* Sr3Al2PuO9 [P-3m1]: r2SCAN magnitude of ms(Pu) with SOC 0.00 Bohr magnetons
* TlAlP2 [I-42d]: r2SCAN crystallographic density Dx 5.15 g/cc, decomposition energy (negative if stable) 104 meV atom⁻¹, E_coh 3.41 eV/atom
* Zr4S5SeTe2 [Pm], sheet, 1 layer thick: rVV10 cleavage energy 0.33 J/m^2
* Sr2MnCrO6 [P4/mmm]: r2SCAN+U d(log moment)/d(log volume) 0.63, K 187 GPa
* SrV2O6 [C2/m]: r2SCAN energy above hull (E_hull) 33 meV atom⁻¹, E_coh 5.92 eV/atom, crystallographic density Dx 4.02 g/cc
* UZr3Tc4 [Pmmm]: r2SCAN modulus of rigidity 67 GPa, Young modulus 179 GPa
* YThSi2 [C2/c], (001) surface: RPBE DFT-RPBE adsorption energy Ead of molecularly adsorbed N2 -0.64 eV
* Ba4In2Te2Se5 [P4/mbm]: r2SCAN modulus of rigidity 16 GPa, Young modulus 40 GPa
* Mg2Cd2SSe3 [P3m1]: HSE06 cell length a 4.244 Å, lattice parameter c 13.73 Å, crystallographic density Dx 4.206 g/cc, mean NN distance 2.560 Å
* Sr2CoFeO6 [I4/mmm]: r2SCAN+U position of the reflectivity dip 700 nm, reflectance R(λ_dip) 31 %
* Ni16AlSn15O48 [R3]: r2SCAN+U modulus of rigidity 70 GPa, Young modulus 187 GPa
* NbPtSi [P63mc]: PBEsol formation energy per atom -0.68 eV/atom
* Sr2Rh2Al [Immm]: r2SCAN ρλ along the worst axis 27.0 ×10⁻¹⁶ Ω m²
* Mg2Pd3Au4 [C2/m]: r2SCAN small-sphere absorption in water over the 400–700 nm range 23 μm²/μm³, small-sphere absorption in water over the 700–1350 nm range 5.1 μm²/μm³
* Y4Al2O9 [P21/c], substitutional Mg on the Al site (MgAl), 4e site (0.09, 0.68, 0.38): r2SCAN with HSE06 band edges (0/-) level relative to the valence band maximum 1.55 eV, (0/-) level's depth below the conduction band minimum 4.58 eV
* Sc4SnAsSe2 [P2/m]: r2SCAN arsenic 4s occupation number per atom 1.6, mean energy of the filled arsenic 4s states measured from the Fermi level -11.47 eV, arsenic 4p occupation number per atom 4.1, mean energy of the filled arsenic 4p states measured from the Fermi level -3.30 eV, selenium 4p occupation number per atom 4.8, mean energy of the filled selenium 4p states measured from the Fermi level -4.79 eV